Simulation summary

diffusion Monte Carlo on cohesion (with LDA's fixed nodes) run on NaSi in C2/c, monoclinic finished: DMC cohesive energy = 2.91 eV/atom
diffusion Monte Carlo on cohesion (with LDA's fixed nodes) run on PBrCl4 in P4/nmm finished: DMC cohesive energy = 2.35 eV/atom